Simulation summary

| Formula | Space group | Theory | Remark | Result |
|---|---|---|---|---|
| sodium beryllium chloride Na<sub>2</sub>BeCl<sub>4</sub> | Fddd | r2SCAN | - | total spin moment 0.00 μB/formula unit |
| NiSb<sub>2</sub>O<sub>6</sub> | Cmmm | v2-sregTM | another spin order may be lower | net magnetic moment 2.02 μB per formula unit |
| intermetallic FePt<sub>2</sub> | P6<sub>3</sub>/mmc | r2SCAN | - | total spin moment 4.06 μB per formula unit |
| intermetallic Ti<sub>4</sub>CoIr<sub>3</sub> | Cmmm | r2SCAN | another spin order may be lower | total magnetic moment per formula unit 2.20 μB |
| intermetallic Zr<sub>4</sub>Ru | I4/m | r2SCAN | - | net moment per formula unit 0.00 μB |
| bismuth copper fluoride BiCu<sub>2</sub>F<sub>6</sub> | C2/m | r2SCAN | - | magnetic moment 1.00 μB per formula unit |
| LiGdZn<sub>6</sub>Ni<sub>8</sub>(CN)<sub>32</sub> | P222 | r2SCAN | the magnetic order is undecided | magnetic moment 7.00 μB/formula unit |
| V3Ru2Rh4Ga3 | P-3m1 | r2SCAN | - | total magnetic moment per formula unit 3.98 Bohr magnetons |
| MoO3 | Pna21 | r2SCAN+U | - | total spin moment per formula unit 0.00 μB |
| marcasite-type RuSb<sub>2</sub> | - | r2SCAN | - | net moment 0.00 μB/formula unit |
| Cs<sub>2</sub>MnF<sub>2</sub>Cl<sub>4</sub> | I4/mmm | rMS-RPBEl | other calculations of this phase find no net moment | magnetic moment per formula unit 3.00 μB |
| RbPuCO<sub>5</sub> | P6<sub>3</sub>/mmc | HSE06 | another spin order may be lower | total magnetic moment 3.00 μB per formula unit |
| HgCl2 | Cmce | rev-vdW-DF2 | - | total spin moment per formula unit 0.00 μB |
| cesium silver selenide CsAg<sub>3</sub>Se<sub>2</sub> | C2/m | r2SCAN+rVV10 | - | magnetic moment per formula unit 0.00 μB |
| intermetallic Sr<sub>2</sub>Ca<sub>6</sub>Pd | Fm-3m | r2SCAN | - | magnetic moment per formula unit 1.3 μB |
| intermetallic Hf<sub>3</sub>FeCo<sub>8</sub> | R3m | r2SCAN | - | net magnetic moment 12.88 μB/formula unit |
| intermetallic CoNi<sub>7</sub> | I4/mmm | r2SCAN | another spin order may be lower | net magnetisation 6.82 μB per formula unit |
| intermetallic CoPt<sub>3</sub>Cu<sub>2</sub> | P4/mmm | r2SCAN | - | net magnetic moment 2.8 μB/formula unit |
| CsGa<sub>3</sub>Te<sub>8</sub>Cl<sub>12</sub> | Pm | r2SCAN+rVV10 | - | total magnetic moment 0.00 μB per formula unit |
| manganese iron phosphide Mn<sub>2</sub>FeP | Pmmm | r2SCAN | - | total spin moment per formula unit 2.25 μB |
| 1T-VTe<sub>2</sub> | P-3m1 | HSE12s | other calculations of this phase find no net moment | magnetic moment per formula unit 1.65 μB |
| LiNbO3-type MnTiO<sub>3</sub> | - | r2SCAN | - | magnetic moment per formula unit 0.00 μB |
| Rh5NiAl4 | P4/mmm | PBEsol | - | net magnetisation 1.41 μB per formula unit |
| manganese iron nickel silicide MnFeNiSi | F-43m | r2SCAN | - | magnetic moment per formula unit 5.0 μB |